DFT results

Q: What does DFT-r2SCAN give for BaCuTe2O7 (Ama2)?
A: The root-mean-square displacement of Ba along one axis at 298 K is 0.087 angstrom, the root-mean-square displacement of Cu along one axis at 298 K is 0.078 angstrom, the root-mean-square displacement of Te along one axis at 298 K is 0.067 angstrom and the root-mean-square displacement of O along one axis at 298 K is 0.091 angstrom.

Task: estimate the DFT-r2SCAN result for L21 Pd₂MnAl.
Answer: root-mean-square displacement of Pd along one axis at 298 K 0.093 angstrom, root-mean-square displacement of Mn along one axis at 298 K 0.087 angstrom and root-mean-square displacement of Al along one axis at 298 K 0.091 angstrom

Task: estimate the r2SCAN+rVV10 result for Rb₂Hg₂PdBr₈ (C2/m).
Answer: root-mean-square displacement of Rb along one axis at 298 K 0.176 angstrom, root-mean-square displacement of Hg along one axis at 298 K 0.200 angstrom, root-mean-square displacement of Pd along one axis at 298 K 0.134 angstrom and root-mean-square displacement of Br along one axis at 298 K 0.176 angstrom

Task: estimate the DFT-r2SCAN result for α-AgGaO2 (R-3m).
Answer: root-mean-square displacement of Ag along one axis at 298 K 0.088 angstrom, root-mean-square displacement of Ga along one axis at 298 K 0.066 angstrom and root-mean-square displacement of O along one axis at 298 K 0.073 angstrom

Q: What does r2SCAN+rVV10 give for BaLaAgTe2Se (Cmcm)?
A: The root-mean-square displacement of Ag along one axis at 298 K is 0.131 angstrom, the root-mean-square displacement of Ba along one axis at 298 K is 0.112 angstrom, the root-mean-square displacement of La along one axis at 298 K is 0.095 angstrom, the root-mean-square displacement of Te along one axis at 298 K is 0.103 angstrom and the root-mean-square displacement of Se along one axis at 298 K is 0.100 angstrom.

Q: What does DFT-r2SCAN give for Ca₂RhTiO₆ (P2₁/c)?
A: The root-mean-square displacement of Ca along one axis at 298 K is 0.082 angstrom, the root-mean-square displacement of Rh along one axis at 298 K is 0.049 angstrom, the root-mean-square displacement of Ti along one axis at 298 K is 0.063 angstrom and the root-mean-square displacement of O along one axis at 298 K is 0.078 angstrom.

Q: What does r2SCAN+rVV10 give for MgH₄S₂I₂ (Cmm2)?
A: The root-mean-square displacement of Mg along one axis at 298 K is 0.154 angstrom, the root-mean-square displacement of H along one axis at 298 K is 0.292 angstrom, the root-mean-square displacement of S along one axis at 298 K is 0.175 angstrom and the root-mean-square displacement of I along one axis at 298 K is 0.158 angstrom.

Q: What does r2SCAN+U give for MnGa₂TeO₈ (Cmmm)?
A: The root-mean-square displacement of Mn along one axis at 298 K is 0.052 angstrom, the root-mean-square displacement of Ga along one axis at 298 K is 0.062 angstrom, the root-mean-square displacement of Te along one axis at 298 K is 0.048 angstrom and the root-mean-square displacement of O along one axis at 298 K is 0.069 angstrom.